Simulation summary

Formula & Symmetry & Functional & Remark & Result \\
\hline
2H-BaMnO$_{3}$ & #194 & PBEsol & not the ground state & conventional cell volume (10 atoms) 135.2 Å³ \\
TiMoCo4Ag2 & P-4m2 & HSE06 & - & conventional cell volume 102.4 Å³; number of atoms in the cell 8; volume per atom 12.80 Å³ \\
Ni$_{2}$CuIn$_{3}$ & #164 & r2SCAN & - & conventional cell volume (6 atoms) 93.17 Å³ \\
Ca5MnSe6 & C2/m & HSE06 & - & conventional cell volume 606.4 Å³; number of atoms in the cell 24 \\